Within rev-vdW-DF2, trigonal Nb4S5Se3 (space group #156) is found to have a volume of the unit cell of 245.6 Å³ and a number of formula units Z of 1.
Within r2SCAN+rVV10, tetragonal Sr2Sb (space group #129) is found to have a volume of the conventional unit cell of 220.4 Å³ and a number of formula units Z of 2.
monoclinic BaSbO3 (space group #15) was studied in DFT-r2SCAN, where its unit-cell volume (Z = 8) equals 617.2 Å³ and its volume per atom equals 15.43 Å³.
Within r2SCAN+SOC, Sc2Pd2HgAu (space group Amm2) is found to have a unit cell volume (Z = 2) of 214.6 Å³.
monoclinic FeSe4 (space group #12) was studied in DFT-PBEsol, where its unit cell volume equals 193.3 Å³ and its number of atoms in the cell equals 10.
Tl2PtCl6 (space group Fm-3m) was studied in DFT-r2SCAN, where its unit cell volume (36 atoms) equals 948.4 Å³ and its volume per atom equals 26.34 Å³.
PN2H (space group Cc) was studied in r2SCAN+rVV10, where its unit cell volume (Z = 4) equals 151.2 Å³.
Within r2SCAN+U, hexagonal FeIn2GaAlO6N (space group #186) is found to have a unit-cell volume (Z = 2) of 271.7 Å³.
Within DFT-r2SCAN, monoclinic CsTlC4O4 (space group #8) is found to have a unit-cell volume of 354.8 Å³, a number of formula units Z of 2 and a volume per atom of 17.74 Å³.
TiSe2 (space group P63/mmc) was studied in rev-vdW-DF2, where its unit cell volume equals 131.8 Å³ and its number of atoms in the cell equals 6.
Cs6GaBi3 (space group P21/m) was studied in r2SCAN+rVV10, where its conventional cell volume (20 atoms) equals 909.4 Å³ and its volume per atom equals 45.47 Å³.
Within DFT-PBE, trigonal CsInSn2S6 (space group #162) is found to have a unit cell volume (10 atoms) of 317.5 Å³.